hcp argon by r2SCAN+rVV10 => energy above the hull (EAH) 0.0 meV atom⁻¹, crystal binding energy relative to isolated atoms 0.11 eV atom⁻¹, density ρ 1.90 g cm⁻³; vs observed: Ar (fcc, Fm-3m): density 1.77 g/cm³; Ar (solid, Fm-3m): cohesive energy 0.08 eV per atom (at 0 K)
monoammine yttrium borohydride (Cmc21, No. 36) by r2SCAN+rVV10 => energy above the hull (EAH) 8 meV atom⁻¹, crystal binding energy relative to isolated atoms 3.51 eV atom⁻¹, density ρ 1.45 g cm⁻³
MnTiO4 (Cccm) by r2SCAN+U => energy above the hull (EAH) 84 meV atom⁻¹, density ρ 4.22 g cm⁻³
NaY2US6 (R3, No. 146) by r2SCAN+rVV10 => energy above the hull (EAH) 64 meV atom⁻¹, crystal binding energy relative to isolated atoms 5.39 eV atom⁻¹, density ρ 4.17 g cm⁻³, formation energy with SOC -1.969 eV atom⁻¹
KNa2RhH6 (P-3m1) by r²SCAN => energy above the hull (EAH) 36 meV atom⁻¹, crystal binding energy relative to isolated atoms 2.63 eV atom⁻¹, density ρ 2.01 g cm⁻³
CsPuO4 (P21/c) by r2SCAN+U => energy above the hull (EAH) 0.0 meV atom⁻¹, density ρ 6.61 g cm⁻³
Na3LiU2Te6 (C2/m, No. 12) by r2SCAN+rVV10 => energy above the hull (EAH) 11 meV atom⁻¹, crystal binding energy relative to isolated atoms 3.78 eV atom⁻¹, density ρ 5.88 g cm⁻³, formation energy with SOC -1.109 eV atom⁻¹
Cs2HgI2Br2 (P21/m, No. 11) by r2SCAN+rVV10 => energy above the hull (EAH) 0.0 meV atom⁻¹, crystal binding energy relative to isolated atoms 2.50 eV atom⁻¹, density ρ 4.89 g cm⁻³, formation energy with SOC -1.331 eV atom⁻¹
LiRa2ReO6 (Fm-3m, No. 225) by r²SCAN => energy above the hull (EAH) 0.0 meV atom⁻¹, crystal binding energy relative to isolated atoms 5.42 eV atom⁻¹, density ρ 8.64 g cm⁻³, formation energy with SOC -2.508 eV atom⁻¹
Rb2PuCl5 (Pnma) by r2SCAN+rVV10 => energy above the hull (EAH) 0.0 meV atom⁻¹, crystal binding energy relative to isolated atoms 3.96 eV atom⁻¹, density ρ 4.24 g cm⁻³, formation energy with SOC -2.453 eV atom⁻¹
C16H12FIO3S (P-1) by r2SCAN+rVV10 => energy above the hull (EAH) 250 meV atom⁻¹, crystal binding energy relative to isolated atoms 5.05 eV atom⁻¹, density ρ 1.95 g cm⁻³, formation energy with SOC -0.190 eV atom⁻¹
RbTlB2Cl8 (P-3, No. 147) by r2SCAN+rVV10 => energy above the hull (EAH) 24 meV atom⁻¹, crystal binding energy relative to isolated atoms 3.59 eV atom⁻¹, density ρ 3.09 g cm⁻³, formation energy with SOC -1.380 eV atom⁻¹
InBrCl2 (P-1, No. 2) by r2SCAN+rVV10 => energy above the hull (EAH) 2 meV atom⁻¹, crystal binding energy relative to isolated atoms 3.00 eV atom⁻¹, density ρ 3.94 g cm⁻³
MgHgSe2 (Pmn21, No. 31) by r2SCAN+rVV10 => energy above the hull (EAH) 35 meV atom⁻¹, crystal binding energy relative to isolated atoms 2.82 eV atom⁻¹, density ρ 5.79 g cm⁻³, formation energy with SOC -0.834 eV atom⁻¹
Ti2Rh2BiSb (Pm, No. 6) by r²SCAN => energy above the hull (EAH) 1 meV atom⁻¹, crystal binding energy relative to isolated atoms 4.95 eV atom⁻¹, density ρ 8.95 g cm⁻³, formation energy with SOC -0.745 eV atom⁻¹
Ac2ReO6 (P21/c, No. 14) by r²SCAN => energy above the hull (EAH) 67 meV atom⁻¹, crystal binding energy relative to isolated atoms 6.41 eV atom⁻¹, density ρ 8.44 g cm⁻³, formation energy with SOC -2.889 eV atom⁻¹